Computed values

r²SCAN predicts that Hf3Tc2In in P4/mmm has a unit-cell volume of 112.5 Å³ and a number of atoms in the cell of 6.
DFT-LDA gives Mg2Ag2BiSb in P-4m2, tetragonal a volume of the unit cell (Z = 1) of 135.4 Å³.